Calculations on ZrNbV$_{2}$Ge$_{2}$ (space group P4mm, #99) with LDA yield a unit cell volume (Z = 1) of 91.84 Å³.
Calculations on MnSc$_{3}$AlHf$_{2}$Nb$_{5}$O$_{24}$ (space group P$\bar{1}$, #2) with r2SCAN yield a volume of the unit cell of 822.2 Å³, a number of atoms in the cell of 72 and a volume per atom of 11.42 Å³.
Calculations on Li$_{5}$Ir$_{2}$AlSi$_{2}$ (space group R3m, #160) with r2SCAN yield a cell volume V (hexagonal axes) of 396.3 Å³, a number of atoms in the cell of 30 and a volume per atom of 13.21 Å³.
Calculations on KGdHgS3 (space group Cmcm) with r2SCAN+rVV10 yield a unit-cell volume (24 atoms) of 617.8 Å³.
Calculations on Ti$_{3}$Sn (space group Pm$\bar{3}$m, #221) with LDA yield a cell volume of 67.78 Å³ and a number of atoms in the cell of 4.
With PBEsol, we obtain for Cs$_{2}$YbCl$_{4}$ (space group I4/mmm, #139) a unit cell volume (Z = 2) of 481.1 Å³.
With r2SCAN, we obtain for Ni$_{3}$BeGa$_{2}$ (space group P4/mmm, #123) a unit-cell volume of 65.28 Å³ and a number of atoms in the cell of 6.
Calculations on AgNiAsCl (space group R3m) with MACE-MPA-0 (machine-learned potential) yield a cell volume V (hexagonal axes, 12 atoms) of 223.2 Å³.
Calculations on CaSiTeO$_{6}$ (space group P$\bar{6}$c2, #188) with PBEsol yield a unit cell volume (Z = 2) of 214.7 Å³ and a volume per atom of 11.93 Å³.
With PBE, we obtain for ordered Mg$_{0.25}$Zn$_{0.75}$O (space group Cm, #8) a cell volume (32 atoms) of 393.5 Å³.
With r2SCAN+rVV10, we obtain for MgHfF$_{6}$ (space group R$\bar{3}$, #148) a unit-cell volume (hexagonal axes, Z = 3) of 324.2 Å³.
Calculations on Li$_{3}$Al$_{2}$GaO$_{6}$ (space group Cm, #8) with LDA yield a unit cell volume of 243.2 Å³ and a number of atoms in the cell of 24.
Calculations on Pt$_{3}$Ga$_{2}$Al$_{3}$Si (space group Imm2, #44) with PBEsol yield a volume of the unit cell of 303.1 Å³ and a number of atoms in the cell of 18.
Calculations on KNaAg$_{2}$I$_{4}$ (space group I222, #23) with r2SCAN yield a cell volume V of 612.7 Å³ and a number of formula units Z of 2.
With PBE, we obtain for Mg$_{2}$CaSn$_{2}$S$_{5}$ (space group I4/mmm, #139) a volume of the conventional unit cell of 442.8 Å³, a number of atoms in the cell of 20 and a volume per atom of 22.14 Å³.
Calculations on Ba2BiTaO6 (space group R-3) with SevenNet-0+D3(BJ) (machine-learned potential) yield a volume of the conventional unit cell (hexagonal axes, 30 atoms) of 478.7 Å³.
Calculations on MoRu$_{3}$Al$_{2}$ (space group P4/mmm, #123) with HSE12s yield a conventional cell volume of 81.01 Å³ and a number of atoms in the cell of 6.
With PBEsol, we obtain for SnSi$_{4}$C$_{3}$Ge$_{2}$ (space group I$\bar{4}$m2, #119) a unit-cell volume of 303.1 Å³ and a number of formula units Z of 2.
Calculations on Na$_{2}$ThP$_{2}$ (space group P$\bar{3}$m1, #164) with r2SCAN+rVV10 yield a conventional cell volume of 121.5 Å³ and a number of formula units Z of 1.
Calculations on Pd$_{5}$CuSn$_{2}$ (space group Pmm2, #25) with PBE yield a volume of the conventional unit cell (8 atoms) of 129.2 Å³.
Calculations on ScTaO$_{4}$ (space group P$\bar{4}$m2, #115) with PBE yield a unit-cell volume of 64.90 Å³ and a number of formula units Z of 1.
Calculations on Ag$_{2}$In$_{2}$Se$_{3}$S (space group C2, #5) with PET-OMat-S (machine-learned potential) yield a cell volume V of 447.3 Å³ and a number of formula units Z of 2.
With PBEsol, we obtain for antifluorite K2Se (space group Fm-3m) a volume of the unit cell of 442.2 Å³, a number of formula units Z of 4 and a volume per atom of 36.85 Å³.
Calculations on Mg$_{3}$Te$_{4}$ (space group R$\bar{3}$m, #166) with r2SCAN+rVV10 yield a conventional cell volume (hexagonal axes) of 569.5 Å³, a number of formula units Z of 3 and a volume per atom of 27.12 Å³.
With MACE-MPA-0 (machine-learned potential), we obtain for KRb3Pd2H4 (space group Amm2) a unit cell volume of 467.3 Å³ and a number of atoms in the cell of 20.
With MACE-MPA-0 (machine-learned potential), we obtain for Sn6S5Se (space group P-3m1) a volume of the conventional unit cell of 306.8 Å³ and a number of atoms in the cell of 12.
With r2SCAN, we obtain for Cu$_{2}$CdGeS$_{2}$Se$_{2}$ (space group Fmm2, #42) a volume of the conventional unit cell (32 atoms) of 684.7 Å³ and a volume per atom of 21.40 Å³.
Calculations on Ag2Na2Cl3Br (space group Pmm2) with PET-OMAD-S (machine-learned potential) yield a conventional cell volume of 175.6 Å³, a number of atoms in the cell of 8 and a volume per atom of 21.95 Å³.
With EAM (force field), we obtain for Ta (space group Im$\bar{3}$m, #229) a unit cell volume (2 atoms) of 36.02 Å³.
With LDA, we obtain for SbSeBr (space group P3m1) a volume of the unit cell (Z = 1) of 84.22 Å³ and a volume per atom of 28.07 Å³.
With HSE06, we obtain for Zn3WO6 (space group R-3) a unit cell volume (hexagonal axes, 60 atoms) of 668.4 Å³.
Calculations on Ta3ZrNb2Sn2 (space group Pmm2) with PBEsol yield a conventional cell volume of 149.3 Å³ and a number of atoms in the cell of 8.